Calculated properties

With r2SCAN, we obtain for AgLaMg2 in F-43m, no. 216 a unit cell volume of 391.2 Å³, a number of atoms in the cell of 16 and a volume per atom of 24.45 Å³.
With LAK, we obtain for A15 IrNb3 a unit-cell volume of 141.1 Å³ and a number of formula units Z of 2.